{"compound": "Ag1 Cu1 Ni1 Pd1", "space_group": "#8", "method": "PBE", "volume of the conventional unit cell (8 atoms) [Å³]": 113.2}
{"compound": "Hg1 Pd1 S2", "space_group": "#156", "method": "vdW-DF-cx", "volume of the conventional unit cell [Å³]": 77.27, "number of formula units Z": 1, "volume per atom [Å³]": 19.32}
{"compound": "2H-SnS2", "space_group": "P-3m1", "method": "PET-MAD-S 1.6+D3(BJ) (machine-learned potential)", "volume of the conventional unit cell (3 atoms) [Å³]": 68.67, "volume per atom [Å³]": 22.89}
{"compound": "Mo1 Se2 Te6 W3", "space_group": "#6", "method": "rev-vdW-DF2", "volume of the conventional unit cell [Å³]": 308.2, "number of formula units Z": 1}